Simulation summary

When LiInPb2O6 [P-31m] is calculated with DFT (r2SCAN), the unit cell volume (Z = 1) is 130.5 Å³.
When Mg32WPt16Sn15 [Fmm2] is calculated with DFT (r2SCAN), the unit cell volume is 4961 Å³ and the number of formula units Z is 4.
When MgZn₂S₂Te [Imm2] is calculated with DFT (PBEsol), the unit cell volume is 277.8 Å³ and the number of formula units Z is 2.
We ran r²SCAN+rVV10 on AgBr3 [R-3m] and found that its unit cell volume (hexagonal axes, 12 atoms) is 361.8 Å³ and its volume per atom is 30.15 Å³.
We ran r²SCAN+rVV10 on CdZnInSbTe₂ [Cm] and found that its unit cell volume (Z = 2) is 389.6 Å³ and its volume per atom is 32.47 Å³.
When Y2Pd3ZnSi4 [P-4m2] is calculated with hybrid DFT (HSE06), the unit cell volume (Z = 1) is 170.3 Å³.
When Sc₄InN₅ [Immm] is calculated with DFT (PBEsol), the unit cell volume is 228.7 Å³ and the number of formula units Z is 2.
When FeB-type YPt is calculated with PW91, the unit cell volume is 177.7 Å³ and the number of formula units Z is 4.
We ran r²SCAN+U on AgFeMo2O8 [C2/c] and found that its unit cell volume is 712.3 Å³ and its number of atoms in the cell is 48.
When MoSTe [F-43m] is calculated with DFT (r2SCAN), the unit cell volume (48 atoms) is 1092 Å³ and the volume per atom is 22.75 Å³.
We ran HSEsol on CdZnP₄ [Pc] and found that its unit cell volume is 252.1 Å³, its number of atoms in the cell is 12 and its volume per atom is 21.01 Å³.
When NiTi₄Te₈ [P3m1] is calculated with DFT (r2SCAN), the unit cell volume (Z = 1) is 337.6 Å³.